Calculated properties

## Ti3Ru6AlSi2 [#12]
DFT-r2SCAN results
net magnetic moment: 0.00 μB per formula unit

## CrMnB [#70]
DFT-r2SCAN results
net magnetic moment: 0.00 μB per formula unit

## TlIrTeBr2 [#12]
r2SCAN+rVV10 results
net magnetic moment: 0.00 μB per formula unit

## La2AlSi3 [Imm2]
r2SCAN+rVV10 results
net magnetic moment: 0.00 μB per formula unit

## Ca7PtSn4Se16 [#2]
HSEsol results
net magnetic moment: 0.00 μB per formula unit

## Ta3MoN4 [#187]
DFT-PBE results
net magnetic moment: 0.00 μB per formula unit

## Ta13O33 [#10]
DFT-r2SCAN results
net magnetic moment: 0.00 μB per formula unit

## KNa3U4O12 [#204]
r2SCAN+U results
net magnetic moment: 0.00 μB per formula unit

## KLuGe2O6 [#15]
DFT-r2SCAN results
net magnetic moment: 0.00 μB per formula unit

## La2Ti3VO10 [I-4m2]
DFT-r2SCAN results
net magnetic moment: 0.00 μB per formula unit

## RuCoPtAg [Pmmm]
DFT-PBEsol results
remark: another spin order may be lower
net magnetic moment: 3.39 μB per formula unit

## Fe3Al2Ge [#164]
DFT-PBEsol results
remark: other calculations of this phase find no net moment
net magnetic moment: 0.97 μB per formula unit

## Y4In3 [#148]
DFT-r2SCAN results
net magnetic moment: 0.00 μB per formula unit

## inverse spinel nickel cobalt oxide [#74]
DFT-r2SCAN results
net magnetic moment: 0.00 μB per formula unit

## YRh2Bi [#123]
DFT-r2SCAN results
net magnetic moment: 0.49 μB per formula unit

## Rb2Al2O(BO3)2 [#149]
DFT-r2SCAN results
net magnetic moment: 0.00 μB per formula unit

## Ti6InC [#148]
DFT-r2SCAN results
net magnetic moment: 0.81 μB per formula unit

## B2 HfCo [#221]
DFT-r2SCAN results
net magnetic moment: 0.97 μB per formula unit

## indium(II) sulfide [#160]
r2SCAN+rVV10 results
net magnetic moment: 0.00 μB per formula unit

## CoGeSi [#216]
DFT-r2SCAN results
net magnetic moment: 0.00 μB per formula unit

## CaCrCoC2 [#119]
DFT-PBEsol results
remark: another spin order may be lower
net magnetic moment: 0.60 μB per formula unit

## V3SeCl7 [#186]
DFT-r2SCAN results
net magnetic moment: 0.00 μB per formula unit

## Co2Ni7 [#162]
DFT-r2SCAN results
net magnetic moment: 8.76 μB per formula unit

## EuAgSb [P63/mmc]
DFT-r2SCAN results
net magnetic moment: 7.00 μB per formula unit

## RbK2Co2O4 [#22]
DFT-r2SCAN results
net magnetic moment: 0.01 μB per formula unit

## theta-aluminium oxide
DFT-r2SCAN results
net magnetic moment: 0.00 μB per formula unit

## holmium manganite [#185]
PBE+U results
remark: 4f moments left out
net magnetic moment: 4.0 μB per formula unit

## BeSe [P63/mmc]
DFT-r2SCAN results
net magnetic moment: 0.00 μB per formula unit

## Tl3AsSe3 [Cm]
r2SCAN+rVV10 results
net magnetic moment: 0.00 μB per formula unit

## WFe5Al2 [#166]
revTPSS results
remark: the magnetic order is undecided
net magnetic moment: 3.99 μB per formula unit

## Fe3Sn [#221]
PW91 results
net magnetic moment: 6.88 μB per formula unit

## Cs2Sn2O3 [#166]
r2SCAN+rVV10 results
net magnetic moment: 0.00 μB per formula unit